crystal & space group & theory & result \\
\hline
Al2Cu3PdTi2 & P-4m2, #115 & DFT-r2SCAN & average Bader volume of Ti 10.0 Å³; average Bader volume of Pd 22.1 Å³; average Bader volume of Cu 16.9 Å³; average Bader volume of Al 8.8 Å³ \\
SrCoIn4 & Pmma & DFT-r2SCAN & average Bader volume of Sr 20.3 Å³; average Bader volume of Co 16.9 Å³; average Bader volume of In 26.0 Å³ \\
Cs5As2At & I4/mcm & r2SCAN+rVV10 & average Bader volume of Cs 41.9 Å³; average Bader volume of As 45.7 Å³; average Bader volume of At 62.4 Å³ \\
SrSeBr & Cmce, #64 & r2SCAN+rVV10 & average Bader volume of Sr 18.9 Å³; average Bader volume of Se 34.4 Å³; average Bader volume of Br 37.0 Å³ \\
BaEr2Si3O10 & P21/m & DFT-r2SCAN & average Bader volume of Ba 24.8 Å³; average Bader volume of Er 12.9 Å³; average Bader volume of Si 2.8 Å³; average Bader volume of O 15.4 Å³ \\
Cs2AuHgCl & P4/nmm & r2SCAN+rVV10 & average Bader volume of Cs 39.7 Å³; average Bader volume of Au 37.0 Å³; average Bader volume of Hg 26.9 Å³; average Bader volume of Cl 39.4 Å³ \\
ZnY3C & Pnma, #62 & DFT-r2SCAN & average Bader volume of Y 17.9 Å³; average Bader volume of Zn 39.2 Å³; average Bader volume of C 20.6 Å³ \\
Cr3VAs4 & P2/m, #10 & DFT-r2SCAN & average Bader volume of V 11.0 Å³; average Bader volume of Cr 11.0 Å³; average Bader volume of As 22.5 Å³ \\
Pt5PdV4 & P4/mmm, #123 & DFT-r2SCAN & average Bader volume of V 9.7 Å³; average Bader volume of Pd 14.6 Å³; average Bader volume of Pt 18.1 Å³ \\
MoWCa2O6 & C2/m, #12 & r2SCAN+U & average Bader volume of Ca 11.9 Å³; average Bader volume of W 9.5 Å³; average Bader volume of Mo 12.1 Å³; average Bader volume of O 12.9 Å³ \\
CuPSe3 & P42/mnm & DFT-r2SCAN & average Bader volume of Cu 15.2 Å³; average Bader volume of P 15.7 Å³; average Bader volume of Se 30.8 Å³ \\
AlNiCoMg & F-43m, #216 & DFT-r2SCAN & average Bader volume of Mg 4.8 Å³; average Bader volume of Co 18.6 Å³; average Bader volume of Ni 18.8 Å³; average Bader volume of Al 7.9 Å³ \\